| Crystal | Space group | Case | Functional | Sommerfeld coefficient γ [mJ/(mol K²)] | measured |
|---|---|---|---|---|---|
| CoSi | R$\bar{3}$m | - | PBEsol+DMFT | 6.620 | CoSi (P213): Sommerfeld coefficient = 1.3 mJ/(mol K²) |
| VWTi$_{2}$C$_{4}$ | R$\bar{3}$m | - | PBEsol+DMFT | 7.768 | - |
| Cr3Si-type Mo$_{3}$Si | - | - | PBEsol+DMFT | 4.924 | - |
| Pt2Mo-type MoNi2 | Immm | -4.5% biaxial strain in the (001) plane | PBEsol+DMFT | 4.818 | - |
| BaIrNiAu | R3m | on the lattice of BaIrNiCu | PBEsol+DMFT | 8.032 | - |
| Cr$_{3}$Co(001) | Cmcm | 6.0 Å film | PBEsol+DMFT | 43.44 | - |
| Ni5SnAs2 | Immm | (001) surface, 11.1 Å film | PBEsol+DMFT | 11.560 | - |
| PdInO$_{2}$ | P6$_{3}$/mmc | - | PBEsol+DMFT | 2.204 | - |
| WNiGa | P$\bar{6}$2m | - | PBEsol+DMFT | 8.319 | - |
| Sc$_{3}$Zr$_{2}$TiCo$_{6}$ | Cmmm | -2.4% biaxial strain in the (001) plane | PBEsol+DMFT | 46.55 | - |
| V$_{6}$SnSb | Pm$\bar{3}$ | - | PBEsol+DMFT | 23.856 | - |
| Ti$_{2}$CuAl$_{3}$ | P2/m | - | PBEsol+DMFT | 8.898 | - |